Computed values

Crystal  Space group  Case  Method  Result
TeO3  R-3c  interstitial O  r2SCAN with HSE06 band edges  relaxation energy for electron capture in charge state +2 1.04 eV; avg. phonon energy (e⁻ capture at q = +2) 54 meV; lower-bound Huang-Rhys factor for capture of an electron by the defect with charge +2 19.2
CdI2-type HfS2  -  point defect Mo_Hf  DD-RSH-CAM  relaxation energy E_rel (hole capture, initial charge -1) 0.36 eV; mean energy of the phonons coupled to hole capture by a centre of charge -1 34 meV; lower bound on the Huang–Rhys factor S for hole capture in charge state -1 10.9; luminescence band width at 300 K for capture of a hole by the defect with charge -1 0.34 eV